Computed values

Within DFT (r2SCAN), TiRhAl [No. 189] is found to have a cell volume of 134.6 Å³, a number of atoms in the cell of 9 and a volume per atom of 14.96 Å³.
Within OFR2, CaMg$_{2}$S$_{3}$ [No. 164] is found to have a cell volume (6 atoms) of 113.1 Å³.
Within optB86b-vdW, NiCu$_{2}$ [No. 225] is found to have a cell volume (Z = 4) of 161.2 Å³.
ordered SnSi$_{1.5}$Ge$_{1.5}$C [No. 160] was studied in DFT-PBE, where its cell volume (hexagonal axes, 30 atoms) equals 599.1 Å³.
Within r2SCAN+rVV10, MnTaS$_{4}$ [No. 10] is found to have a cell volume of 118.0 Å³ and a number of atoms in the cell of 6.
Within DFT (r2SCAN), Rb2MnSe3 [Cmcm] is found to have a cell volume (24 atoms) of 751.4 Å³.
Within DFT (r2SCAN), CrMoSi$_{4}$C$_{6}$ [No. 156] is found to have a cell volume (12 atoms) of 131.3 Å³.
Within DFT (LDA), Pb$_{3}$Se$_{2}$Te [No. 15] is found to have a cell volume (Z = 4) of 689.2 Å³.
HgZn$_{2}$SeTe$_{2}$ [No. 156] was studied in DFT-PBEsol, where its cell volume (Z = 1) equals 169.0 Å³.
Within DFT (r2SCAN), La6Mg23P [Fm-3m] is found to have a cell volume (120 atoms) of 3131 Å³ and a volume per atom of 26.09 Å³.
Within DFT (r2SCAN), YCo$_{3}$Ag$_{3}$ [No. 11] is found to have a cell volume (70 atoms) of 1137 Å³.
δ-TaNO was studied in DFT-PBEsol, where its cell volume equals 156.1 Å³ and its number of formula units Z equals 4.
Within MEAM (force field), Mn$_{2}$Fe$_{9}$Co [No. 187] is found to have a cell volume of 141.5 Å³ and a number of formula units Z of 1.
Within r2SCAN+D4, α-gallium germanium telluride is found to have a cell volume (hexagonal axes) of 501.1 Å³, a number of atoms in the cell of 18 and a volume per atom of 27.84 Å³.
Within PET-OMat-S (machine-learned potential), PtCu$_{2}$ [No. 139] is found to have a cell volume (6 atoms) of 78.73 Å³.
LiV$_{3}$O$_{4}$ [No. 139] was studied in r2SCAN+rVV10, where its cell volume (Z = 2) equals 144.5 Å³ and its volume per atom equals 9.030 Å³.
La$_{2}$MoSbS$_{2}$ [No. 115] was studied in MACE-MPA-0 (machine-learned potential), where its cell volume (6 atoms) equals 149.6 Å³ and its volume per atom equals 24.93 Å³.
Within r2SCAN+rVV10, Na$_{4}$P$_{2}$Se$_{6}$ [No. 12] is found to have a cell volume (24 atoms) of 608.4 Å³.
Sn$_{3}$GeSi$_{2}$ [No. 21] was studied in GFN1-xTB (tight binding), where its cell volume equals 666.9 Å³ and its number of formula units Z equals 4.
ZrNiCuAl [No. 187] was studied in DFT-PBEsol, where its cell volume equals 117.1 Å³ and its number of formula units Z equals 2.
CsH [R3m] was studied in MS1, where its cell volume (hexagonal axes) equals 401.4 Å³ and its number of atoms in the cell equals 12.
Bi4Ge3O12 [I-43d] was studied in DFT-PBEsol, where its cell volume equals 1157 Å³ and its number of formula units Z equals 4.
WPt$_{6}$Zn [No. 123] was studied in DFT (r2SCAN), where its cell volume (8 atoms) equals 120.8 Å³.
Within PET-OMat-S (machine-learned potential), YAlGaN$_{3}$ [No. 9] is found to have a cell volume (24 atoms) of 313.6 Å³.